Calculated properties

We ran DFT (r2SCAN) on Cs3Eu(AsO4)2 (space group P21/m, no. 11) and found that its number of electrons in occupied 4s states per As atom is 0.5, its arsenic 4s band centre (filled states only, valence band top at zero) is -7.95 eV, its number of electrons in occupied 4p states per As atom is 1.2, its arsenic 4p band centre (filled states only, valence band top at zero) is -4.27 eV, its number of electrons in occupied 2p states per O atom is 5.0 and its oxygen 2p band centre (filled states only, valence band top at zero) is -1.94 eV.
When Zn$_3$SrTl$_4$F$_{12}$ (space group Im$\bar{3}$m) is calculated with DFT (r2SCAN), the number of electrons in occupied 6s states per Tl atom is 1.9, the thallium 6s band centre (filled states only, valence band top at zero) is -1.85 eV, the number of electrons in occupied 6p states per Tl atom is 0.4, the thallium 6p band centre (filled states only, valence band top at zero) is -2.74 eV, the number of electrons in occupied 3d states per Zn atom is 10 and the zinc 3d band centre (filled states only, valence band top at zero) is -3.12 eV.